DFT results

La2Rh4Ga3Ge (P-4m2) / DFT (r2SCAN) / width of the photon-energy range with hyperbolic dispersion 0.00 eV / average interband contribution to Im(ε) in the 800–2500 nm range 40
suzukiite (BaVSi2O7), evaluated at temperature T = 600 K / r2SCAN+U / lattice thermal conductivity along the a axis within a single 100 nm grain 3.3 W/mK / κL ∥ b (within one 100 nm grain) 1.5 W/mK / c-axis lattice thermal conductivity of a single 100 nm grain 3.5 W/mK
KPt2S3 (R-3m), vacant Pt site, at (0.5, 0, 0) on a 9e lattice site / r2SCAN with HSE06 band edges (remark: further charges may be stable) / Franck–Condon shift for electron capture at charge 0 0.92 eV / average phonon energy for electron capture in charge state 0 20 meV / HR factor S, lower limit (e⁻ capture, charge state 0) 47.2 / classical electron capture barrier for charge state 0 0.01 eV
Ca3Cu4Si4 (Immm) / DFT (r2SCAN) / g(EF) 0.38 per eV per atom
ZnVO3 (P-1) / r2SCAN+U / root mean square displacement (RMSD) of Zn along the crystallographic a axis at 298 K 0.082 angstrom / rms displacement of Zn along the b axis at 298 K 0.092 angstrom / u_rms of Zn along c at 298 K 0.078 angstrom / root mean square displacement (RMSD) of V along the crystallographic a axis at 298 K 0.068 angstrom / rms displacement of V along the b axis at 298 K 0.066 angstrom / u_rms of V along c at 298 K 0.066 angstrom
scheelite-type YVO4, -2% [001] uniaxial strain / DFT (r2SCAN) / strain energy per atom 2.575 meV per atom / axial stress under uniaxial loading (tensile positive) -3.539 GPa
Fm-3m PbS(100) on Pm-3m Ca3PN(100) / r2SCAN+rVV10 / ideal work of separation (W_sep) 0.985 J m-2 / shortest interatomic distance across the interface 2.16 angstrom
Zr2MnCoIr2Al2 (P-4m2) / DFT (r2SCAN) / mean atomic volume 15.6 Å³/atom
Y2CuGeBi (P6_3/mmc), Ta at the Y position, substitution level 1/12 / OFR2 / density of states within about 0.4 eV of the Fermi energy 0.340 states/eV per atom
V2W5Mo (Pbam) / DFT (r2SCAN) / Re εr at 633 nm wavelength -1.9 / absorptive part ε2 of the complex permittivity for 633 nm light 25
Ca2Pt2Al (001) surface (C2/c), Al termination above Ca and, on the other side, Ca termination above 2 Pt / DFT (r2SCAN) / mean surface energy γ 1.24 J m-2 / half the trace of the mean surface stress tensor (tensile positive) 1.3 N/m
Zr3Se4 (Cmmm) / DFT (r2SCAN) / C44 23.1 GPa / C55 82.3 GPa / C66 27.1 GPa